DFT results

| Formula | Symmetry | Case | Functional | Result |
|---|---|---|---|---|
| RbLiZn$_2$O$_3$ | P4$_2$/mnm | at 300 kelvin | r2SCAN meta-GGA | κ$_{ph}$ ∥ a 2.8 W/mK; lattice thermal conductivity κ$_l$ in the b direction 2.8 W/mK; c-axis lattice thermal conductivity 6.0 W/mK |
| lanthanum hafnate pyrochlore | - | at 300 kelvin | r2SCAN meta-GGA | lattice thermal conductivity 2.9 W/mK; isotope-pure lattice thermal conductivity (LTC) 2.9 W/mK; lattice thermal conductivity of a polycrystal with 100 nm grains 2.2 W/mK; thermal diffusivity due to phonons 1.2 mm²/s; heat capacity at constant volume (C$_v$) 2.36 MJ/(m³ K); heat-capacity-weighted phonon–phonon linewidth in per cent of frequency 4.2 |